compound	symmetry	system	functional	remark	result
film of Sr₃Sn₂O₇ (100) [Cmcm] on ZnSe (100) [F-43m]	-	-	r2SCAN+rVV10 with HSE06 band edges	-	VBO (film relative to the substrate) -1.84 eV; CBO (film relative to the substrate) -0.05 eV
Na6Ge2S7	C2/c	holes	HSE06+SOC	The holes are so heavy that they may hop rather than move in bands, which the calculation assumes	absolute Seebeck coefficient S(T = 300 K) at doping level N = 1e+18 cm⁻³ 705 μV K⁻¹; absolute Seebeck coefficient S(T = 300 K) at doping level N = 1e+19 cm⁻³ 507 μV K⁻¹; absolute Seebeck coefficient S(T = 300 K) at doping level N = 1e+20 cm⁻³ 310 μV K⁻¹; absolute Seebeck coefficient S(T = 300 K) at doping level N = 1e+21 cm⁻³ 122 μV K⁻¹
α-quartz SiO₂	-	(C_Si + V_O) complex	HSE06	C_Si–v_O(+2) may not be converged; C_Si–v_O(0) may not be converged; C_Si–v_O(0) has rearranged away from the named sites	ε(2+/0) − E_v 3.77 eV; E_c − ε(2+/0) 4.01 eV
PbNi₆Mn₂Te₃O₁₈	P6₃/m, hexagonal	-	r2SCAN+U	-	Mn 3d PDOS per atom integrated over occupied states 5.2; band center ε_3d − E_VBM of occupied Mn states -2.09 eV; Te 5s PDOS per atom integrated over occupied states 0.7; band center ε_5s − E_VBM of occupied Te states -10.25 eV; Te 5p PDOS per atom integrated over occupied states 1.3; band center ε_5p − E_VBM of occupied Te states -6.14 eV
Rb₂PbRh₃F₁₂	R-3m, rhombohedral	-	r2SCAN	-	J_s 0.040 T; spin polarization of the density of states at the Fermi level 100 %
Re₆IrPt	P-6m2, hexagonal	-	time-dependent r2SCAN	-	TDDFT principal electron energy-loss peak position 29.6 eV
MgAg₅	P-62m, hexagonal	-	HSE06	-	theoretical band gap E_g 0.00 eV
RhPd3Sb2	Ibam	-	r2SCAN	-	electronic density of states at the Fermi level N(E_F) 0.43 per eV per atom